Calculated properties

According to r2SCAN+U, Fe-langasite Sr3Fe3NbSi2O14 has a 298 K rms displacement ⟨u_c²⟩^(1/2) of silicon atoms of 0.079 angstrom, a u_rms of Si perpendicular to c at 298 K of 0.085 angstrom, a 298 K rms displacement ⟨u_c²⟩^(1/2) of oxygen atoms of 0.106 angstrom and a u_rms of O perpendicular to c at 298 K of 0.116 angstrom.

According to PBEsol, trigonal RbCdSbF6 in #149 has a lowest zone-center optical phonon frequency (negative if imaginary) of -72.58 cm⁻¹, a mean electronic dielectric constant ε_∞ of 2.404, a directionally averaged long-wavelength refractive index of 1.550 and a n_e − n_o of -0.145.

According to r²SCAN, orthorhombic HfNbSb in #62 has an absorptive part ε_2 of the interband dielectric function averaged from 800 to 2500 nm of 34.

According to r²SCAN, monoclinic Sc2Ti2O7(111) surface in #12 (outermost layer O, subsurface O and Sc, from the bulk band edges) has a surface electron affinity (EA) of 2.89 eV.

According to r2SCAN+rVV10, orthorhombic chromium thiochloride (CrSCl) in #59 has an in-plane hole mass of 0.70 m0, a valence-band density-of-states effective mass of 0.78 m0, an effective density of states in the valence band at 300 K of 1.7e+19 cm⁻³, an energy offset ΔE to the next same-spin valence band of 0.28 eV and a splitting between the highest spin-up and highest spin-down valence states of 0.37 eV.

At the LDA level, Y2CN2O2 in P-3m1 shows an average volume per atom of 13.2 Å^3/atom.

According to r²SCAN, tetragonal RaB2C2 in #140 has an energy above the convex hull of 48 meV atom⁻¹, a cohesive energy of the solid of 6.00 eV per atom, a theoretical density of 6.44 g/cm³ and a formation energy per atom including spin-orbit coupling of -0.189 eV per atom.

According to HSE06, rhombohedral SnGeSTe in #160 (+1.6% (0001) biaxial strain) (remark: doubtful: the k-points may have missed a band edge, or a crossing of bands) has a calculated energy gap of 0.39 eV.